Computed values

compound  symmetry  theory  result
ZnIn2HfN4  Pmn2_1, #31  r2SCAN+rVV10  unit cell volume (16 atoms) 229.8 Å³; volume per atom 14.36 Å³
Cs2LiAgCl4  P4mm  HSE06 hybrid DFT  unit cell volume 247.5 Å³; number of formula units Z 1
NbCuAg  P4/nmm, #129  r2SCAN meta-GGA  unit cell volume (Z = 2) 94.20 Å³
LiZn2InS4  I-4  r2SCAN+rVV10  unit cell volume (Z = 2) 331.4 Å³
Sr7PoBr12  R-3  r2SCAN+rVV10  unit cell volume (hexagonal axes) 2433 Å³; number of atoms in the cell 60; volume per atom 40.55 Å³
body-centered cubic Mo  -  DFT (PBE)  unit cell volume 31.52 Å³; number of atoms in the cell 2
Ga5P4Sb  Imm2, #44  r2SCAN+D4  unit cell volume 429.7 Å³; number of atoms in the cell 20
Ta3Al  Pm-3n  revTPSS  unit cell volume 136.5 Å³; number of atoms in the cell 8
Cu3AgGa2Al2Te8  C2, #5  HSE06 hybrid DFT  unit cell volume 909.0 Å³; number of atoms in the cell 32
MgCdZnHgTe4  Aem2, #39  r2SCAN meta-GGA  unit cell volume (32 atoms) 1060 Å³
CuS2  Pnnm, #58  r2SCAN+D3(BJ)  unit cell volume 96.18 Å³; number of atoms in the cell 6; volume per atom 16.03 Å³
GaAlAs2  Cm  DFT-LDA  unit cell volume 534.3 Å³; number of formula units Z 6
PbVO2(SeO3)F  Pbca  r2SCAN meta-GGA  unit cell volume 1043 Å³; number of atoms in the cell 72
cubic Ti3Sb  -  DFT (PBEsol)  unit cell volume 136.7 Å³; number of formula units Z 2
In4BN2Sb3  R3m, #160  PET-OMat-S (machine-learned potential)  unit cell volume (hexagonal axes) 682.2 Å³; number of formula units Z 3; volume per atom 22.74 Å³
LaPtGaN  P4/nmm, #129  DFT (PBEsol)  unit cell volume (Z = 2) 138.0 Å³